DFT results

Calculations on VGe2I6 (C2/m) with r²SCAN+rVV10 yield a unit cell volume (18 atoms) of 620.5 Å³.

With MACE-MPA-0 (machine-learned potential), we obtain for AlO₄ScZn (R3m, No. 160) a unit cell volume (hexagonal axes) of 234.0 Å³, a number of formula units Z of 3 and a volume per atom of 11.14 Å³.

Calculations on ScAl7N8 (Cm) with DFT-r2SCAN yield a unit cell volume of 347.8 Å³ and a number of formula units Z of 2.

With DFT-r2SCAN, we obtain for CoH₆Mn₂ (Fm3̄m, No. 225) a unit cell volume of 246.2 Å³ and a number of formula units Z of 4.

With vdW-DF, we obtain for TlI3 (I4/mmm) a unit cell volume (8 atoms) of 366.2 Å³ and a volume per atom of 45.77 Å³.

With DFT (LDA), we obtain for In₂La₅N₂Sc (I4/mmm, No. 139) a unit cell volume of 476.9 Å³ and a number of atoms in the cell of 20.

Calculations on MgZn3Se4 (Pm) with MACE-MPA-0 (machine-learned potential) yield a unit cell volume of 197.1 Å³, a number of formula units Z of 1 and a volume per atom of 24.63 Å³.

Calculations on C₃MoW₂ (P6̄2m, No. 189) with DFT-r2SCAN yield a unit cell volume (Z = 1) of 62.34 Å³.